Simulation summary

Within r²SCAN+U, FeMnYO₄ (P2/m, No. 10) is found to have a net magnetic moment of 0.00 μB per formula unit. Within LDA, VRuCoNi (Pmmm) is found to have a total magnetic moment of 0.13 μB per formula unit.